First-principles data

According to PBEsol, a (110)-oriented ScAg2Al surface in Fm-3m, no. 225 (6.9 Å thick film) has a surface energy γ of 1.34 J/m^2.